DFT results

LaNiRhGe2 (lanthanum nickel rhodium germanide) (P4/nmm, tetragonal)
functional: r²SCAN
EFG V_zz (La): 0.19 ×10²¹ V/m²
η of the EFG at La: 0.00
La quadrupolar coupling constant C_Q (absolute value): 0.955 MHz
max. NQR freq. (La): 0.205 MHz
EFG V_zz (Ni): -1.62 ×10²¹ V/m²
η of the EFG at Ni: 0.00

InTi4N3 (indium titanium nitride) (P6_3/mmc, hexagonal)
functional: isotropic Eliashberg theory in r²SCAN
isotropic Eliashberg T_c: 0.0 K